Simulation summary

orthorhombic CaY2HfSe6 (calcium yttrium hafnium selenide) (Fdd2); DFT (r2SCAN); unit cell volume (Z = 8): 2227 Å³
hexagonal ruthenium aluminide (P63/mmc); DFT (r2SCAN); conventional cell volume (Z = 2): 55.45 Å³
CdSiTeO6 (P312); hybrid DFT (HSE06); unit cell volume: 102.7 Å³; number of formula units Z: 1
hexagonal Y3CoSi5 (yttrium cobalt silicide) (P-62m); r2SCAN+rVV10; unit-cell volume (Z = 1): 159.0 Å³